DFT results

## Cs4TlI4Cl [I4], -1.6% uniaxial strain along [100]
GGA-PBEsol results
lowest ω_opt(Γ) (< 0 if imaginary): 22.03 cm-1

## SrMg5Te6 [C2/m]
HSE results
lowest ω_opt(Γ) (< 0 if imaginary): 50.44 cm-1

## LuSbI6 [C2], +2% isotropic strain within the (001) plane
SevenNet-0+D3(BJ) (machine-learned potential) results
lowest ω_opt(Γ) (< 0 if imaginary): 29.31 cm-1

## CaIrSn [P4/nmm], -1.5% isotropic strain within the (001) plane
r²SCAN results
lowest ω_opt(Γ) (< 0 if imaginary): 89.80 cm-1

## Cd2HgZnSe4 [Cm]
HSE results
lowest ω_opt(Γ) (< 0 if imaginary): 28.97 cm-1

## Mg4RhNi [I422]
HSE results
lowest ω_opt(Γ) (< 0 if imaginary): 89.20 cm-1

## Mg5CdZn4Sn2 [I4/mmm], +1.6% isotropic strain within the (001) plane
PET-OMat-S (machine-learned potential) results
lowest ω_opt(Γ) (< 0 if imaginary): 28.75 cm-1

## BeHgZn2Te4 [R3m]
PET-OMAD-S (machine-learned potential) results
lowest ω_opt(Γ) (< 0 if imaginary): 19.35 cm-1

## Sr2As2O2S3 [C2/m]
MACE-MPA-0 (machine-learned potential) results
lowest ω_opt(Γ) (< 0 if imaginary): -153.7 cm-1

## Be2F3I [Cm]
PET-MAD-S 1.6+D3(BJ) (machine-learned potential) results
lowest ω_opt(Γ) (< 0 if imaginary): 64.15 cm-1

## RbMgAuS2 [Cmme]
SOGGA results
lowest ω_opt(Γ) (< 0 if imaginary): 20.63 cm-1
⟨ε∞⟩: 5.027
static refractive index n(0) averaged over directions: 2.242

## Y2ScInN4 [Cmmm], +2.4% biaxial strain in the (001) plane, other dimensions held
r²SCAN results
lowest ω_opt(Γ) (< 0 if imaginary): -49.34 cm-1

## NbCoSi [F-43m], +1.5% uniaxial strain along [111]
r²SCAN results
lowest ω_opt(Γ) (< 0 if imaginary): 279.9 cm-1
average lattice thermal conductivity at 300 K: 35.24 W/m·K
basal-plane (⊥ c) lattice thermal conductivity at T = 300 K: 35.64 W/m·K
c-axis κ_lat at 300 K: 34.45 W/m·K
isotropic average of the lattice thermal conductivity tensor at 300 K in the absence of isotopic disorder: 35.42 W/m·K

## VB2 [R-3m], uniaxially strained by +1.6% along [0001], zero transverse strain
GGA-PBEsol results
lowest ω_opt(Γ) (< 0 if imaginary): 277.4 cm-1

## GaGeBi [R-3m]
MACE-MPA-0 (machine-learned potential) results
lowest ω_opt(Γ) (< 0 if imaginary): 25.05 cm-1

## In2Ga3N5 [Imm2]
GGA-PBEsol results
lowest ω_opt(Γ) (< 0 if imaginary): 90.03 cm-1
average lattice thermal conductivity at 300 K: 55.49 W/m·K
isotropic average of the lattice thermal conductivity tensor at 300 K in the absence of isotopic disorder: 59.73 W/m·K